Calculated properties

DFT (r2SCAN) gives tetragonal BaPbO3 (space group No. 140) a m_n* parallel to the (001) plane of 0.42 m_e and an electron effective mass along c of 0.29 m_e.
r2SCAN+rVV10 gives RbHgSe (space group Pmm2) a convex hull distance ΔE_hull of 126 meV atom⁻¹, a cohesive energy E_c of 2.13 eV atom⁻¹, a D_calc of 4.79 g/cc and a formation energy with SOC of -0.704 eV atom⁻¹.
DFT (r2SCAN) gives LaAs2P3 (space group No. 11) an average on-site force constant of La of 100 N/m, an average on-site force constant of As of 131 N/m and an average on-site force constant of P of 181 N/m.
DFT-PBEsol predicts that Sr2CN2F2 (11-20) (space group No. 164) (4.0 Å film) has a surface electron affinity χ of 1.4 eV.
r2SCAN+rVV10 gives C7H9AuCl2N (space group No. 12) a computed lowest direct bandgap of 1.51 eV and a computed E_g (with SOC) of 1.36 eV.
r2SCAN+rVV10 predicts that Sr4InBi8 (space group No. 25) has a plasma energy ħω_p of 3.70 eV, a root-mean-square Fermi velocity of 7.48 ×10⁵ m/s, a product of resistivity and mean free path of 30.4 ×10⁻¹⁶ Ω m², a min. plasma freq. of 1.48 eV, a maximum plasma frequency of 4.60 eV and a ρ × λ (best axis) of 22.0 ×10⁻¹⁶ Ω m².
r2SCAN+rVV10 shifted to the HSE06 gap gives NaPb2NpTe4 (space group P2/m) a computed E_onset − E_g of 0.19 eV, a lowest photon energy with direct absorption coefficient α_dir ≥ 10 μm⁻¹ of 2.14 eV, a direct absorption coefficient at 589 nm of 7.5 per μm and an ideal solar cell efficiency for a 0.5 μm thick absorber with direct absorption only of 23.6 %.
a learned potential predicts that Al18.1Si15.2Sc3.7O63 glass has a mass density ρ_m of 2.665 g/cc, a number of atoms per unit volume of 76.830 atoms/nm³ and an average cation coordination number of 4.322.
DFT (r2SCAN) predicts that CaSnO3 (space group No. 167) (remark: has imaginary modes) has a min. phonon freq. (imag. as negative) of -108 cm⁻¹ and a highest phonon frequency ω_max of 758 cm⁻¹.
r2SCAN+rVV10 gives Ba2Se3 (space group Cmc21) a one-dimensional r.m.s. amplitude of vibration of barium atoms at 298 K of 0.137 angstrom and a one-dimensional r.m.s. amplitude of vibration of selenium atoms at 298 K of 0.145 angstrom.
DFT (r2SCAN) predicts that VNi6 (space group No. 166) (remark: elastically unstable) has a D_calc of 8.90 g/cc.
PET-OMAD-S (machine-learned potential) predicts that Ni6In5Sn (space group No. 155) (+2.25% shear strain between [0001] and [1-100]) has a frequency of the lowest Γ-point optical mode (negative values denote imaginary frequencies) of 55.83 cm⁻¹.
DFT-PBEsol gives Zr2Ag3Ge (space group No. 25) a frequency of the lowest Γ-point optical mode (negative values denote imaginary frequencies) of 52.54 cm⁻¹.
DFT (r2SCAN) predicts that Ba3AgTa2O9 (space group No. 12) has an Ag spin moment magnitude (with SOC) of 0.47 Bohr magnetons.
DFT (r2SCAN) predicts that BaPtGe2 (space group No. 63) has a number of electrons in occupied 4p states per Ge atom of 3.0 and a normalized first moment of the occupied Ge 4p projected density of states about E_F of -2.81 eV.
DFT (r2SCAN) gives Y2NiGaGe5 (space group No. 38) an imaginary part of the interband dielectric function at 3 eV of 15 and an imaginary part of the interband dielectric function at 5 eV of 9.5.
DFT (r2SCAN) predicts that CrTi3(PO4)6 (space group No. 146) has a convex hull distance ΔE_hull of 63 meV atom⁻¹, a cohesive energy E_c of 5.63 eV atom⁻¹ and a D_calc of 2.87 g/cc.
DFT (r2SCAN) gives SrB2O4 (space group No. 14) an electron Fröhlich parameter α_e of 2.93, an electron-polaron binding energy E_b of 209 meV, a polaron-renormalized electron effective mass of 1.3 m_e and a mean polar LO phonon energy of 68 meV.
hybrid DFT (HSE06) predicts that a random alloy of Cd0.104Zn0.896S (space group P63mc) has a computed E_g (with SOC) of 3.27 eV and a computed band gap bowing parameter of 0.77 eV.
DFT (r2SCAN) predicts that W3Pd on an a-SiO2 substrate (remark: a learned potential made the glass) has a Φ_m,eff of 4.26 eV, a work function of the separated electrode of 4.29 eV and a work of separation W_sep without relaxation of 1.18 J/m².
hybrid DFT (HSE06) predicts that the AgInTe2 (110)/CdZnTe2 (112) [zincblende (110)] interface, fit 2 (remark: not checked against measurements) has a valence band offset of the film with respect to the substrate of 0.21 eV and a conduction band offset of the film with respect to the substrate of -0.52 eV.
r2SCAN+rVV10 gives Pd3TiSe4 (space group No. 215) a Ti-site V_zz of 0.00 ×10²¹ V/m², a Se-site V_zz of -22.1 ×10²¹ V/m² and an asymmetry parameter of the electric field gradient at Se of 0.00.
r2SCAN-L predicts that ZrTi2SnS8 (space group No. 156) has a computed energy gap of 0.6 eV.
hybrid DFT (HSE06) predicts that K2NaIrH6 (space group No. 225) has a computed energy gap of 3.9 eV.
r2SCAN+rVV10 gives NaTaBr6 (space group R-3) an average net Bader charge per Na atom of 0.88 e, an average net Bader charge per Ta atom of 2.33 e and an average net Bader charge per Br atom of -0.53 e.
DFT (r2SCAN) predicts that MoBO3 (10-17) (space group No. 167) has a surface formation energy of 1.4 J/m².
r2SCAN with HSE06 band edges predicts that a hydrogen interstitial defect in scheelite-type ScVO4 (space group No. 88) has a zero-phonon transition energy for hole capture by the q = 0 defect of 2.78 eV, a relaxation energy for hole capture in charge state 0 of 0.85 eV, an E_em (radiative h⁺ capture, initial charge 0) of 1.94 eV and a PL band width W(300 K) for hole capture by the 0 state of 0.64 eV.
hybrid DFT (HSE06) predicts that Li2GdHoF8 (space group I-4) (remark: 4f levels left out) has a computed energy gap of 10.1 eV.
DFT (r2SCAN) predicts that Y5As4S (space group Immm) has a bulk modulus K of 84 GPa.
r2SCAN+U+rVV10 gives high-temperature monoclinic CrI3 (at 600 K) an intragrain lattice thermal conductivity along a for a grain size of 100 nm of 1.3 W/mK, a lattice thermal conductivity along the b axis within a single 100 nm grain of 1.3 W/mK and a lattice thermal conductivity along the c axis within a single 100 nm grain of 0.37 W/mK.
hybrid DFT (HSE06) predicts that Cd5Hg3Se6Te2 (space group No. 160) has a computed E_g^dir of 0.173 eV.
DD-RSH-CAM with spin-orbit coupling gives MgCdZn2Te4 (space group I-42m) an offset of the lowest direct gap above the band gap calculated with DD-RSH-CAM of 0.00 eV.